First-principles data

| Formula | Symmetry | Functional | Result |
|---|---|---|---|
| GaLiRb2Sb2 | Ibam | r2SCAN+rVV10 | volume 31.8 Å³/atom |
| Fr2VSe3 | Cmcm | r2SCAN+rVV10 | electrons per atom (filled shells, V 3d) 3.7; band centre from the valence band top (filled shells, V 3d) -1.76 eV; electrons per atom (filled shells, Se 4p) 4.8; band centre from the valence band top (filled shells, Se 4p) -2.07 eV |
| GaInZn2Zr2 | P-6m2 | r²SCAN | nearest neighbours (Zn–Ga) 2.55 Å; nearest neighbours (Zn–In) 2.55 Å; nearest neighbours (Zr–Zn) 2.99 Å |
| CsLi2TeI | I4mm | r2SCAN+rVV10 shifted to the HSE06 gap | onset of direct absorption at 1 per μm 3.93 eV; theoretical onset above band gap 0.30 eV; onset of direct absorption at 10 per μm 4.56 eV; direct absorption at 589 nm 0.00 per μm; efficiency of an ideal solar cell 0.5 μm thick by direct absorption 0.2 % |